| Formula | Space group | Functional | Formation energy from the elements [eV atom⁻¹] |
|---|---|---|---|
| SrNbWTe$_5$ | P$\bar{1}$, No. 2 | DFT (r2SCAN) | -0.67 |